Simulation summary

According to r²SCAN, intermetallic BaPdIn4 [Pmma] has a formation energy of -0.5 eV/atom. According to r²SCAN, intermetallic NbIrSn [F-43m] has a largest Pockels coefficient of 2.79 pm/V, a largest n3r of 243 pm/V, a largest n3r over the permittivity along the field of 8.15 pm/V and a refractive index of 4.431. At the r2SCAN with HSE06 band edges level, Si incorporated on the As sublattice in loellingite FeAs2 (remark: further charges may be stable) shows a unpaired electrons (charge +2) of 1 and a unpaired electrons (charge -1) of 0.00. At the LDA level, Ga substituting for Ge in Cs2GeF2Cl4 [I4/mmm] (1 in 4) shows a calculated widest gap near the Fermi level of 2.511 eV and a calculated gap between filled and empty levels of 0.000 eV.